Computed values

Calculations on the vanadium silicide V$_{2}$Si (Pnma) with r²SCAN yield a mean Bader charge (V) of 0.59 e and a mean Bader charge (Si) of -1.19 e.
With r²SCAN, we obtain for the silver iron fluoride Ag$_{2}$FeF$_{6}$ (P4$_{2}$/mnm) a mean spins with what they induce (Fe) of 3.98 μB.
Calculations on hexagonal Mn$_{5}$Ge$_{3}$(10$\bar{1}$0)/monoclinic La$_{2}$SiO$_{5}$(10$\bar{1}$) with r²SCAN+rVV10 (remark: this method failed a lab check: work of separation) yield a work of separation of 0.64 J/m².
Calculations on LiGe (I41/a) with r²SCAN yield a sunlight absorbed by an opaque piece of 49 %, a daylight through a 10 nm film of 20 %, a width of hyperbolic range of 0.00 eV and a mean interband ε2 from 800 to 2500 nm of 16.
Calculations on the magnesium aluminum vanadium oxide Mg$_{30}$AlVO$_{32}$ (P4/mmm) with r²SCAN+U yield a formation energy of -2.97 eV/atom.
Calculations on BaAsF (001) (Cmcm) (10.8 Å thick layer) with r²SCAN+SOC (remark: doubtful: it includes the strain energy of another functional's geometry) yield a surface energy of 0.43 J/m2.
Calculations on the lanthanum yttrium lutetium oxide LaY$_{2}$LuO$_{6}$ (P3m1) (biaxially strained by -1.5% in the (0001) plane) with WC yield an energy relative to the unstrained cell of 5.460 meV/atom and a mean in-plane stress, positive in tension of -4.287 GPa.
Calculations on Rb$_{8}$As$_{2}$Se (Immm) with r²SCAN+rVV10 yield a gap slope with pressure of 122 meV/GPa, a calculated gap slope with log volume of -1.80 eV, a calculated least direct gap slope with log volume of -2.45 eV and a hydrostatic bulk modulus of 14.7 GPa.
Calculations on Rb$_{4}$P$_{2}$Se$_{6}$·4H$_{2}$O (Pnnm) with r²SCAN yield a mean electron effective mass of 0.54 m_e.
Calculations on La on Hf's site in HfZrO4 (Pc) (an ordered alloy) with r²SCAN (remark: the host may rearrange around La_Hf(+1)) yield a transition level above valence band (+1/0) of 0.01 eV.
With rVV10, we obtain for a neutral Te-on-Nb antisite in 2H-NbTe2 (P63/mmc) (24-atom cell) a density of states within about 0.4 eV of the Fermi level of 0.673 states/eV per atom.
With r²SCAN+rVV10, we obtain for the silver manganese titanium sulfide AgMnTiS$_{4}$ (Imma) a calculated band gap of 0.00 eV.